Simulation summary

Formula & Space group & Case & Functional & Remark & Result \\
\hline
Ni2Pd3O8 & R-3m & - & Meep, on r2SCAN+U with the gap of HSE06 & - & ER of the wire-grid polarizer (WGP) at 365 nm 3.4 dB; wire grid polarizer transmission (365 nm) 91 % \\
tetragonal GePd$_{4}$ & P$\bar{4}$2$_{1}$c & - & Meep, on r2SCAN & - & ER of the wire-grid polarizer (WGP) at 365 nm 21.1 dB; wire grid polarizer transmission (365 nm) 64 % \\
Hf4NiAs & I422 & - & Meep, on r2SCAN & - & ER of the wire-grid polarizer (WGP) at 365 nm 25.0 dB; wire grid polarizer transmission (365 nm) 65 % \\
tetragonal GeMoSi & P4/nmm & gap: HSE06, wavelength: 365, period: 100, width: 30, height: 150 & an index that was given by hand & with an index that was given by hand & ER of the wire-grid polarizer (WGP) at 365 nm 56.1 dB; wire grid polarizer transmission (365 nm) 59 %; index of refraction of the film at 365 nm 3.94; k (film, λ = 365 nm) 2.35 \\
trigonal F$_{6}$LiSrV & P$\bar{3}$1c & - & Meep, on r2SCAN with the gap of HSE06 & - & ER of the wire-grid polarizer (WGP) at 365 nm 0.0 dB; wire grid polarizer transmission (365 nm) 97 % \\
hexagonal Nb$_{3}$S$_{6}$Ti & P6$_{3}$22 & - & Meep, on r2SCAN & - & ER of the wire-grid polarizer (WGP) at 365 nm 25.6 dB; wire grid polarizer transmission (365 nm) 67 % \\
hexagonal InSc$_{3}$ & P6$_{3}$/mmc & - & Meep, on r2SCAN & - & ER of the wire-grid polarizer (WGP) at 365 nm 22.3 dB; wire grid polarizer transmission (365 nm) 65 % \\